Simulation summary

With r2SCAN+U shifted to the HSE06 gap, we obtain for NiCoF4 [Cmmm] a direct optical absorption onset E_onset at 1 μm⁻¹ of 6.00 eV, a calculated absorption edge offset above E_g of 1.15 eV, a direct optical absorption onset E_onset at 10 μm⁻¹ of 6.14 eV, a 589 nm absorption coefficient due to k-conserving transitions of 0.00 per μm and a theoretical maximum power conversion efficiency of a 0.5 μm thick solar cell from direct absorption of 0.0 %.
With r2SCAN+rVV10 shifted to the HSE06 gap, we obtain for Cs3H2I [P-3m1, #164] a direct optical absorption onset E_onset at 1 μm⁻¹ of 3.71 eV, a calculated absorption edge offset above E_g of 0.07 eV, a direct optical absorption onset E_onset at 10 μm⁻¹ of 4.27 eV, a 589 nm absorption coefficient due to k-conserving transitions of 0.00 per μm and a theoretical maximum power conversion efficiency of a 0.5 μm thick solar cell from direct absorption of 0.5 %.
Calculations on NaCm(SeO4)2 [P-1, #2] with r2SCAN shifted to the HSE06 gap yield a direct optical absorption onset E_onset at 1 μm⁻¹ of 6.08 eV, a calculated absorption edge offset above E_g of 0.58 eV, a direct optical absorption onset E_onset at 10 μm⁻¹ of 6.78 eV, a 589 nm absorption coefficient due to k-conserving transitions of 0.00 per μm and a theoretical maximum power conversion efficiency of a 0.5 μm thick solar cell from direct absorption of 0.0 %.
Calculations on C13H14N2 [P-1, #2] with r2SCAN+rVV10 shifted to the HSE06 gap yield a direct optical absorption onset E_onset at 1 μm⁻¹ of 3.88 eV, a calculated absorption edge offset above E_g of 0.00 eV, a direct optical absorption onset E_onset at 10 μm⁻¹ of 4.12 eV, a 589 nm absorption coefficient due to k-conserving transitions of 0.00 per μm and a theoretical maximum power conversion efficiency of a 0.5 μm thick solar cell from direct absorption of 0.1 %.
Calculations on MnLi8O6 [R-3, #148] with r2SCAN+U shifted to the HSE06 gap yield a direct optical absorption onset E_onset at 1 μm⁻¹ of 4.11 eV, a calculated absorption edge offset above E_g of 0.39 eV, a direct optical absorption onset E_onset at 10 μm⁻¹ of 4.29 eV, a 589 nm absorption coefficient due to k-conserving transitions of 0.00 per μm and a theoretical maximum power conversion efficiency of a 0.5 μm thick solar cell from direct absorption of 0.0 %.
With r2SCAN+U shifted to the HSE06 gap, we obtain for Fe2MnLi6O6 [C2/m, #12] a direct optical absorption onset E_onset at 1 μm⁻¹ of 3.57 eV, a calculated absorption edge offset above E_g of 0.32 eV, a direct optical absorption onset E_onset at 10 μm⁻¹ of 5.35 eV, a 589 nm absorption coefficient due to k-conserving transitions of 0.00 per μm and a theoretical maximum power conversion efficiency of a 0.5 μm thick solar cell from direct absorption of 0.8 %.
With r2SCAN+rVV10 shifted to the HSE06 gap, we obtain for C11H13Br2N3Ni [P-1, #2] a direct optical absorption onset E_onset at 1 μm⁻¹ of 4.30 eV, a calculated absorption edge offset above E_g of 0.57 eV, a direct optical absorption onset E_onset at 10 μm⁻¹ of 4.44 eV, a 589 nm absorption coefficient due to k-conserving transitions of 0.00 per μm and a theoretical maximum power conversion efficiency of a 0.5 μm thick solar cell from direct absorption of 0.2 %.
With r2SCAN+rVV10 shifted to the HSE06 gap, we obtain for Tb2SmRb3S6 [C2/m, #12] (remark: 4f levels left out) a direct optical absorption onset E_onset at 1 μm⁻¹ of 3.76 eV, a calculated absorption edge offset above E_g of 0.60 eV, a direct optical absorption onset E_onset at 10 μm⁻¹ of 3.84 eV, a 589 nm absorption coefficient due to k-conserving transitions of 0.00 per μm and a theoretical maximum power conversion efficiency of a 0.5 μm thick solar cell from direct absorption of 0.3 %.